{"formula": "cubic CdNSc₃", "sg": "Pm3̄m, cubic", "xc": "PBE", "density ρ [g cm⁻³]": 4.85, "ΔE vs. competing phases [meV per atom]": -104, "E_coh per atom [eV per atom]": 4.66, "N(E_F) [per eV per atom]": 0.35}
{"formula": "cubic Ba₂EuMoO₆", "sg": "Fm3̄m, cubic", "xc": "r2SCAN", "density ρ [g cm⁻³]": 6.65, "ΔE vs. competing phases [meV per atom]": 7, "E_coh per atom [eV per atom]": 5.81}
{"formula": "monoclinic potassium tetrafluoroaluminate", "sg": "P2₁/c, monoclinic", "xc": "r2SCAN", "density ρ [g cm⁻³]": 3.04, "E_coh per atom [eV per atom]": 4.98}
{"formula": "tetragonal AsCd₂I₂Li", "sg": "I4̄m2, tetragonal", "xc": "r²SCAN+rVV10", "density ρ [g cm⁻³]": 4.74, "ΔE vs. competing phases [meV per atom]": 26, "E_coh per atom [eV per atom]": 2.38}
{"formula": "orthorhombic lithium molybdenum selenide", "sg": "Pcca, orthorhombic", "xc": "r2SCAN", "density ρ [g cm⁻³]": 5.73, "ΔE vs. competing phases [meV per atom]": 9, "E_coh per atom [eV per atom]": 4.45}
{"formula": "triclinic Li₆O₆Re", "sg": "P1̄, triclinic", "xc": "r2SCAN", "density ρ [g cm⁻³]": 4.43, "ΔE vs. competing phases [meV per atom]": 21, "E_coh per atom [eV per atom]": 4.69}
{"formula": "α-cadmium diphosphide", "xc": "r²SCAN+rVV10", "density ρ [g cm⁻³]": 4.18, "ΔE vs. competing phases [meV per atom]": -28, "E_coh per atom [eV per atom]": 2.98, "measured": "density = 4.19 g/cm³ (α, single crystal, directly measured density)"}
{"formula": "orthorhombic HfSiTa", "sg": "Pnma, orthorhombic", "xc": "r2SCAN", "density ρ [g cm⁻³]": 12.25, "ΔE vs. competing phases [meV per atom]": -45, "E_coh per atom [eV per atom]": 7.07, "N(E_F) [per eV per atom]": 0.47}